crystal	space group	system	method	remark	highest phonon wavenumber at q = 0 (without LO–TO splitting) [1/cm]
RbH	Fm-3m	on the lattice of KH	DFT (PBEsol)	without LO-TO splitting	576